Simulation summary

Q: What does HSE06+BSE give for C2MgN2Se2 (P21/c, monoclinic)?
A: The binding energy of the lowest zero-momentum exciton is 1.217 eV, the lowest bright exciton energy is 3.667 eV and the RI at 589 nm (incl. excitons) is 2.127.